{"formula": "UO₂(OH)", "sg": "Cm", "xc": "DFT-HSE06", "calculated direct band gap [eV]": 3.12}